crystal & symmetry & theory & result \\
\hline
Ba2Ti3Ir4O18 & P21/c & r2SCAN & me* (DOS) 14 mₑ; conduction-band effective DOS at 300 K 1.4e+21 per cm³; energy difference from the first conduction band to the next with the same spin 0.00 eV; effective hole mass 4.5 mₑ; density of states effective mass of holes 6.8 mₑ; VB effective density of states at 300 K 4.5e+20 per cm³ \\
Rb3CuSi4 & Pmmn & r2SCAN & me* (DOS) 0.95 mₑ; conduction-band effective DOS at 300 K 2.3e+19 per cm³; energy separation between the two lowest conduction bands 0.00 eV; effective hole mass 0.65 mₑ; density of states effective mass of holes 3.8 mₑ; VB effective density of states at 300 K 1.8e+20 per cm³ \\
RbNa₃Cu₂P₂ & Pm, No. 6 & r2SCAN & me* (DOS) 0.34 mₑ; conduction-band effective DOS at 300 K 4.9e+18 per cm³; energy separation between the two lowest conduction bands 0.99 eV; effective hole mass 1.2 mₑ; density of states effective mass of holes 1.7 mₑ; VB effective density of states at 300 K 5.7e+19 per cm³ \\
LiAgHgCl₄ & Imma, No. 74 & r2SCAN & me* (DOS) 0.39 mₑ; conduction-band effective DOS at 300 K 6.1e+18 per cm³; energy separation between the two lowest conduction bands 0.36 eV; effective hole mass 3.0 mₑ; density of states effective mass of holes 8.6 mₑ; VB effective density of states at 300 K 6.3e+20 per cm³ \\